[r2SCAN+U, with HSE06's ε∞] In2V2O7 [Fd-3m]: maximum zone-center phonon frequency with LO-TO splitting = 780 1/cm
[r²SCAN] amorphous LaAlO3, P on O's site, mean over sites (remark: the same calculation in HSE06 failed its lab check; a learned potential made the glass): ε(0/+1) − Ev = 2.63 eV, ε(-1/0) − Ev = 1.83 eV, ε(-1/+1) − Ev = 2.23 eV
[r²SCAN] ZnP3 [Pmmn]: absorption cross section per unit volume of a small sphere in water from 400 to 700 nm = 10 μm²/μm³, absorption cross section per unit volume of a small sphere in water from 700 to 1350 nm = 1.6 μm²/μm³
[PBEsol+DMFT at 600 K with a fixed double counting] NiLa2 [C2/m]: magnetic-ion contribution to the states at the poorer edge of the DMFT gap (0 if there is no gap or a wide band sets it) = 0.00 %